Calculated properties

We ran HSE06 on Hf1 O8 W2 (C2/c) and found that its calculated VBM–CBM gap is 5.02 eV.
We ran HSE06 on the (11-1) ordered In0.75Ga0.25N surface (Cm) (InGaN2-terminated, with In2N2 beneath, from the bulk band edges) and found that its surface IP is 6.13 eV.
We ran HSE06 on the point defect I(N) in amorphous SiN1.333 (mean over sites) (remark: this method missed its lab check in oxides; a learned potential made the glass; only 1 of 6 sites gave a value) and found that its vertical trap level above the valence band edge for q = 0 → -1 is 4.08 eV and its vertical CTL (0 → -1) depth from the CBM is 0.06 eV.
When Co1 Ir2 Ti3 (Cmmm) is calculated with r2SCAN, the ρλ along the worst axis is 24.7 ×10⁻¹⁶ Ω m².
We ran r2SCAN+rVV10 on Fd-3m C(111) on P42/mnm TiO2(110) and found that its shortest interatomic distance across the interface is 1.39 Å.
When La1 O2 Rb1 (R-3m) is calculated with WC, the electron effective mass is 0.69 mₑ.
We ran r2SCAN on Hf3PdPt2In2Al (Amm2) and found that its Vzz(Pd) is 7.27 ×10²¹ V/m², its ηQ(Pd) is 0.10, its magnitude of CQ(Pd) is 116 MHz, its highest NQR transition frequency for Pd is 34.7 MHz, its Vzz(In) is 5.70 ×10²¹ V/m² and its ηQ(In) is 0.85.
When Br1 Lu1 Mo1 O4 (P-1) is calculated with r2SCAN, the number of electrons in occupied 2p states per O atom is 4.7, the DOS-weighted average of E − E_VBM over occupied O 2p states is -3.77 eV, the number of electrons in occupied 4p states per Br atom is 5.4 and the DOS-weighted average of E − E_VBM over occupied Br 4p states is -1.32 eV.
When La5Y3O12 (I212121) (at 300 K) is calculated with r2SCAN, the phonon frequency below which 50% of the heat is carried is 42 cm^-1 and the phonon frequency below which 90% of the heat is carried is 97 cm^-1.
We ran r2SCAN+rVV10 on the P-6m2 WC(10-10)/Fdd2 PdF4(010) interface and found that its shortest interatomic distance across the interface is 1.37 Å and its interface dipole barrier is -4.81 eV.
When amorphous In–Ga–Sn–Zn–O (28.7 at.% In, 4.8 at.% Ga, 3.6 at.% Sn, 2.8 at.% Zn and 60.2 at.% O) is calculated with r2SCAN+rVV10 (remark: a learned potential made the glass), the density d is 6.56 g/cm3.
We ran LDA on the point defect Ti(Nb) in C3 Hf2 Nb1 (P-3m1) (1 in 4) and found that its density of states N(E) averaged over approximately EF ± 0.4 eV is 0.246 states/eV per atom.
When ordered KSbSe1.5S0.5 (P1) is calculated with r2SCAN+rVV10 shifted to the HSE06 gap, the refractive index at 589 nm for light polarized at 26° to b is 2.53, the real part of the refractive index at 589 nm with the electric field 32° off the a axis is 2.93 and the refractive index at 589 nm at 9° to the c axis is 3.49.
When As6 Hf4 Pb1 Sn1 (I-42m) (+0.8% biaxial strain in the (100) plane) is calculated with r2SCAN, the wavenumber of the lowest-lying optical phonon at the Brillouin zone centre (negative if imaginary) is 12.82 cm^-1.
When Co1 F6 Mg1 Zn1 (P-31c) (at 300 K) is calculated with r2SCAN+U, the median MFP of heat-carrying phonons is 23 nm, the median phonon group velocity (heat-carrying modes) is 2.9 km/s and the median relaxation time τ of the heat carriers is 7.0 ps.
When Ag1 Nb3 O8 (Ibam) is calculated with r2SCAN, the number of electrons in occupied 4d states per Ag atom is 9.9, the DOS-weighted average of E − E_VBM over occupied Ag 4d states is -1.25 eV, the number of electrons in occupied 4d states per Nb atom is 2.5, the DOS-weighted average of E − E_VBM over occupied Nb 4d states is -4.64 eV, the number of electrons in occupied 2p states per O atom is 4.8 and the DOS-weighted average of E − E_VBM over occupied O 2p states is -3.39 eV.
When SrCuScS3 (P21/m) is calculated with r2SCAN, the second-order elastic constant C46 is 0.0 GPa.
When Ba1 Cd1 Sb2 Sr1 (Cmc21) is calculated with r2SCAN+rVV10, the compression modulus is 35 GPa.
We ran r2SCAN on Fe1 Nb6 Rh1 (Pm-3) and found that its nearest-neighbour spacing d(Nb–Nb) is 2.55 Å, its minimum niobium–iron bond distance d_min is 2.86 Å and its minimum niobium–rhodium bond distance d_min is 2.87 Å.
When mobile electrons in B2 In1 Nb1 O6 (Pmn21) is calculated with HSE06 + spin-orbit coupling, the maximum PF/τ at 300 K is 11 ×10¹⁰ W/(m K² s), the maximum PF/τ at 600 K is 32 ×10¹⁰ W/(m K² s) and the maximum PF/τ at 900 K is 52 ×10¹⁰ W/(m K² s).
We ran r2SCAN on In3Ga2Sn3 (P-1) and found that its indium 5s density of states at the Fermi energy per eV per indium atom is 0.12, its indium 5p density of states at the Fermi energy per eV per indium atom is 0.27, its gallium 4s density of states at the Fermi energy per eV per gallium atom is 0.081, its gallium 4p density of states at the Fermi energy per eV per gallium atom is 0.24, its tin 5s density of states at the Fermi energy per eV per tin atom is 0.067 and its tin 5p density of states at the Fermi energy per eV per tin atom is 0.41.
We ran DD-PBE0 on C1 Ge2 Si9 (Cm) and found that its calculated largest gap near EF is 0.781 eV and its calculated HOMO-LUMO gap is 0.781 eV.
When La1 O9 Sb3 (Cmcm) is calculated with r2SCAN, the hole eff. mass (b direction) is 1.5 mₑ, the hole eff. mass (a direction) is 1.5 mₑ and the hole effective mass along c is 29 mₑ.
When the (010) surface of Sb3AsS6 (Pmc21) (ending in S over As, S, S and Sb) is calculated with r2SCAN+rVV10, the displacement of surface sulfur atoms away from the middle of the slab is 0.17 Å.
When C12H12N10O10S2Zn (P-1) is calculated with r2SCAN+rVV10, the average QTAIM atomic volume of Zn is 9.1 Å³, the average QTAIM atomic volume of C is 10.1 Å³, the average QTAIM atomic volume of O is 16.4 Å³, the average QTAIM atomic volume of N is 11.0 Å³, the average QTAIM atomic volume of H is 5.2 Å³ and the average QTAIM atomic volume of S is 4.5 Å³.
When UTi3S8 (C2/m) is calculated with r2SCAN+rVV10, the average QTAIM charge of U is 2.09 e, the average QTAIM charge of Ti is 1.85 e and the average QTAIM charge of S is -0.95 e.
When MgAl2O4 (Fd-3m) is measured, the thermal conductivity is 15.1 W/(m K) (spinel, ceramic). When normal spinel MgAl2O4 (temperature: 300) is calculated with HSE06, the c-axis lattice thermal conductivity at 300 K from the Boltzmann transport equation with HSE06 is 36.16 W m⁻¹ K⁻¹.
We ran r2SCAN+rVV10 on Au1 Ca2 Sb1 (P4/mmm) and found that its minimum calcium–gold bond distance d_min is 3.22 Å and its minimum calcium–antimony bond distance d_min is 3.22 Å.
We ran PBEsol on B6 Ti1 V2 (Cmmm) and found that its mean atomic volume is 7.9 A^3/atom.
When hole-type charge carriers in scheelite-type KReO4 is calculated with r2SCAN + spin-orbit coupling (remark: The holes are so heavy that they may hop rather than move in bands, which the calculation assumes), the maximum PF/τ at 300 K is 12 ×10¹⁰ W/(m K² s), the maximum PF/τ at 600 K is 14 ×10¹⁰ W/(m K² s) and the maximum PF/τ at 900 K is 14 ×10¹⁰ W/(m K² s).
We ran r2SCAN on cristobalite-type BPO4 (I-4) (at 600 K) and found that its size of cubic forces relative to harmonic forces in per cent for classical thermal motion is 16, its percentage contribution of four-phonon processes to the scattering of heat-carrying phonons is 14 and its off-diagonal contribution to lattice thermal conductivity in percent is 2.
When Ac1 Ge2 Ir3 (P6/mmm) is calculated with r2SCAN, the reflectance at 450 nm is 42 %, the reflectance at 550 nm is 60 %, the reflectance at 633 nm is 63 % and the reflectance at 650 nm is 64 %.